DFT results

Formula; Symmetry; Theory; Maximum acousto-optic figure of merit M2 for longitudinal waves [10⁻¹⁵ s³/kg]; Largest Brillouin scattering figure of merit n⁷p²/ρv [10⁻⁹ m² s/kg]; dn_avg/dP [10⁻³ per GPa]; Highest photoelastic stress coefficient [per TPa]
Ba3Zr2O7; I4/mmm; r²SCAN+rVV10; 1.15; 44.8; 1.49; 3.49
La2O(CN2)2; C2/c; r²SCAN+rVV10; 4.26; 259.5; 4.56; 13.8
ordered Cs2Te1.5S1.5; P21; r²SCAN+rVV10; 596.09; 8912; 126.61; 127.82
Cu3PS4; Pmn21; r²SCAN+rVV10; 7.96; 607; 1.95; 31.69